{"formula": "BaCu5GaP2", "sg": "P4/mmm", "xc": "r²SCAN", "field gradient Vzz (Ba) [×10²¹ V/m²]": -5.18, "field gradient's asymmetry (Ba)": 0.00, "quadrupole coupling size (Ba) [MHz]": 29.5, "highest NQR line (Ba) [MHz]": 14.8, "field gradient Vzz (P) [×10²¹ V/m²]": 4.11, "field gradient's asymmetry (P)": 0.00}
{"formula": "LiCuGa2Se2S2", "sg": "C2", "xc": "HSE06", "density [g/cm³]": 4.287, "mean distance to the nearest neighbour [Å]": 2.345, "lattice constant a [Å]": 7.835, "lattice constant c [Å]": 5.527, "β of the conventional cell [°]": 134.0}
{"formula": "TiCaN2O8", "sg": "P-3", "xc": "AK13", "remark": "doubtful", "mean electron effective mass [electron masses]": 7.12}
{"formula": "ScV2Fe9", "sg": "R-3m", "xc": "r²SCAN", "mean Bader basin volume (Sc) [Å³]": 10.9, "mean Bader basin volume (V) [Å³]": 12.3, "mean Bader basin volume (Fe) [Å³]": 13.8}
{"formula": "P-6m2 TaN(10-11) on Pnma Sn2S3(001)", "xc": "r²SCAN+rVV10", "shortest distance across [Å]": 2.32, "interface dipole [eV]": -1.07}
{"formula": "In0.125Al0.8125Ga0.0625As–GaAs heterointerface, pseudomorphic on GaAs(001)", "xc": "HSE06+SOC", "electron barrier from the first layer into the second [eV]": -0.172, "hole barrier from the first layer into the second [eV]": -0.401, "calculated first layer's gap [eV]": 1.88, "calculated second layer's gap [eV]": 1.30}
{"formula": "AgTlTe", "sg": "Pnma", "case": "Sr_Ag", "xc": "HSE06", "transition level above valence band (+1/0) [eV]": 1.08, "transition level below conduction band (+1/0) [eV]": 0.00}
{"formula": "CuC6N5H4", "sg": "P-1", "xc": "r²SCAN+rVV10", "bulk modulus [GPa]": 24}
{"formula": "La2LiSbO6", "sg": "P21/c", "case": "(011) surface plane, terminated by a half-occupied layer of Li over O, from the bulk band edges", "xc": "HSE06", "surface electron affinity [eV]": 0.14}
{"formula": "AuAgIn", "sg": "I4mm", "case": "neutral In vacancy, 27-atom cell", "xc": "HSE03", "density of states within about 0.4 eV of the Fermi level [states/eV per atom]": 0.291}
{"formula": "C15H17IO3", "sg": "P-1", "xc": "r²SCAN+rVV10", "mean Bader basin volume (C) [Å³]": 9.4, "mean Bader basin volume (H) [Å³]": 6.4, "mean Bader basin volume (O) [Å³]": 16.6, "mean Bader basin volume (I) [Å³]": 32.9}
{"formula": "Si2S3O", "sg": "C2", "xc": "PBEsol", "lowest optical phonon at the zone centre (negative if imaginary) [cm⁻¹]": 101.1}